orthorhombic Ni-Pt compound NiPt$_{3}$ (space group Pmmm) by DFT (r2SCAN) → V/N 14.3 Å^3/atom
orthorhombic Hf-Ni-Ru compound Hf$_{6}$NiRu$_{5}$ (space group Immm) by DFT (r2SCAN) → V/N 16.8 Å^3/atom